{"formula": "TaS2", "sg": "R-3m", "xc": "r2SCAN+rVV10", "cell volume (hexagonal axes, 9 atoms) [Å³]": 179.0}
{"formula": "cubic perovskite PbSnO3", "xc": "DFT-PBE", "cell volume V [Å³]": 71.79, "number of atoms in the cell": 5}
{"formula": "Ca2GeSiN4", "sg": "I-4", "xc": "optB88-vdW", "volume of the unit cell [Å³]": 205.5, "number of formula units Z": 2}
{"formula": "BaGe2I4", "sg": "P-3m1", "xc": "r2SCAN+rVV10", "unit-cell volume (7 atoms) [Å³]": 285.7, "volume per atom [Å³]": 40.82}
{"formula": "TlBa2TaO6", "sg": "Fm-3m", "xc": "DFT-r2SCAN", "unit cell volume (Z = 4) [Å³]": 600.0, "volume per atom [Å³]": 15.00}
{"formula": "NaFeAuI5", "sg": "C2/c", "xc": "r2SCAN+U+rVV10", "volume of the conventional unit cell (32 atoms) [Å³]": 1253}
{"formula": "GeBr2", "sg": "Pmn2_1", "xc": "r2SCAN+rVV10", "volume of the conventional unit cell (Z = 2) [Å³]": 181.6}
{"formula": "In4Se3S", "sg": "P3m1", "xc": "r2SCAN+D4", "cell volume V [Å³]": 232.6, "number of atoms in the cell": 8, "volume per atom [Å³]": 29.08}
{"formula": "Ta2WNb3C3N3", "sg": "P31m", "xc": "PET-OMat-S (machine-learned potential)", "conventional cell volume (Z = 1) [Å³]": 130.9}
{"formula": "InGa2P2Sb", "sg": "P3m1", "xc": "PBE+D3", "volume of the conventional unit cell (6 atoms) [Å³]": 152.1}
{"formula": "AgCdHgGaTe4", "sg": "I-4", "xc": "AM05", "unit cell volume [Å³]": 519.0, "number of atoms in the cell": 16, "volume per atom [Å³]": 32.44}
{"formula": "AgZn2AlTe4", "sg": "I-42m", "xc": "r2SCAN+rVV10", "cell volume V [Å³]": 466.6, "number of atoms in the cell": 16, "volume per atom [Å³]": 29.16}
{"formula": "TiMo", "sg": "Cmmm", "xc": "EAM (force field)", "remark": "doubtful: it relaxed to a cell whose proportions differ from the given one's by over 8%", "unit cell volume (4 atoms) [Å³]": 66.07}
{"formula": "SiGe5N8", "sg": "R-3m", "xc": "DFT-PBE", "conventional cell volume (hexagonal axes) [Å³]": 427.8, "number of atoms in the cell": 42}
{"formula": "K2Na2STe", "sg": "P4mm", "xc": "PET-OMat-S (machine-learned potential)", "cell volume [Å³]": 186.8, "number of atoms in the cell": 6, "volume per atom [Å³]": 31.14}
{"formula": "Mg2GeSiO6", "sg": "Cc", "xc": "SevenNet-l3i5 (machine-learned potential)", "cell volume V (40 atoms) [Å³]": 469.9}
{"formula": "2H-MoTe2", "sg": "P6_3/mmc", "xc": "r2SCAN+D4", "volume of the unit cell [Å³]": 155.3, "number of atoms in the cell": 6, "volume per atom [Å³]": 25.88}
{"formula": "KAlO2", "sg": "P6_3/mmc", "xc": "MACE-MPA-0 (machine-learned potential)", "unit cell volume (Z = 2) [Å³]": 92.26}
{"formula": "C8H12O4", "sg": "P-1", "xc": "PET-OMat-S+D3(BJ) (machine-learned potential)", "unit cell volume [Å³]": 190.7, "number of formula units Z": 1, "volume per atom [Å³]": 7.945}
{"formula": "Sr7AuTa32O88", "sg": "C2", "xc": "DFT-r2SCAN", "cell volume V (256 atoms) [Å³]": 3361, "volume per atom [Å³]": 13.13}
{"formula": "Pb4MgS3Se2", "sg": "I4mm", "xc": "DFT-PBEsol", "unit cell volume (20 atoms) [Å³]": 508.3}
{"formula": "GaSi3", "sg": "Fm-3m", "xc": "PET-OMat-S (machine-learned potential)", "unit-cell volume [Å³]": 253.2, "number of formula units Z": 4}
{"formula": "orpiment (As2S3)", "xc": "OFR2", "unit-cell volume [Å³]": 476.8, "number of formula units Z": 4, "volume per atom [Å³]": 23.84}
{"formula": "Ba2Ag2WTe5", "sg": "P-1", "xc": "DFT-r2SCAN", "volume of the unit cell [Å³]": 1931, "number of formula units Z": 6}
{"formula": "MnGeO3", "sg": "C2/m", "xc": "r2SCAN+U", "cell volume V (20 atoms) [Å³]": 221.6}
{"formula": "In4P2AsSb", "sg": "Cm", "xc": "DFT-PBEsol", "conventional cell volume (16 atoms) [Å³]": 452.5}
{"formula": "Ga3BN2Sb2", "sg": "Pm", "xc": "r2SCAN+D3(BJ)", "unit cell volume [Å³]": 134.5, "number of atoms in the cell": 8}
{"formula": "BiGe2Te4", "sg": "Cmcm", "xc": "r2SCAN+rVV10", "unit cell volume (Z = 4) [Å³]": 810.6}
{"formula": "Mo2Nb2CN3", "sg": "Pmm2", "xc": "DFT-r2SCAN", "unit cell volume (8 atoms) [Å³]": 84.09}
{"formula": "Y3ScGe4", "sg": "Cm", "xc": "SevenNet-0 (machine-learned potential)", "volume of the unit cell [Å³]": 354.5, "number of atoms in the cell": 16}
{"formula": "Nb3Rh", "sg": "Pm-3n", "xc": "DFT-PBEsol", "cell volume V (Z = 2) [Å³]": 133.1, "volume per atom [Å³]": 16.64}
{"formula": "Pb2SnTi3O9", "sg": "P4/mmm", "xc": "MACE-MPA-0 (machine-learned potential)", "conventional cell volume (Z = 1) [Å³]": 187.2, "volume per atom [Å³]": 12.48}